Q: What does DFT-r2SCAN give for the (110) facet of Nb5Mn3 intermetallic (P4/mmm) (terminated by Nb5Mn3 over Nb5Mn3)?
A: The mean in-plane tensile surface stress is 3.8 N/m.